DFT results

Crystal	Space group	System	Functional	Remark	Result
tetragonal SrCu2SiS4	I-42m, #121	-	r2SCAN	-	magnetization M 0.00 μ_B/atom
monoclinic SnSiS3	P2_1/c, #14	-	r2SCAN and r2SCAN+rVV10	-	highest polar longitudinal optical phonon frequency 614 cm-1
tetragonal Cs2MnF5	P4/mmm, #123	Mg incorporated on the Mn sublattice (Mg_Mn), on 1 of 4 sublattice sites	PBEsol+DMFT	not the ground state	largest lasting magnetic moment of any d shell in the paramagnetic regime 3.916 μ_B; largest instantaneous d-shell moment m_inst 3.973 μ_B
tetragonal Cd4BeSe5	I-4, #82	Se vacancy (V_Se), 2c (0, 0.5, 0.25)	HSE06	-	ε(2+/0) − Ev 1.16 eV; Ec − ε(2+/0) 0.81 eV